First-principles data

[r2SCAN+U] FeNi2O6Sb (R3): gap slope with pressure = 0.6 meV/GPa, computed gap slope with log volume = -0.13 eV, computed least direct gap slope with log volume = -0.02 eV, log moment slope with log volume = 0.06, hydrostatic bulk modulus = 199 GPa
[r2SCAN+U] Cl4CrNa2 (P21/c): gap slope with pressure = -85.5 meV/GPa, computed gap slope with log volume = 2.26 eV, computed least direct gap slope with log volume = 2.26 eV, log moment slope with log volume = 0.07, hydrostatic bulk modulus = 26.5 GPa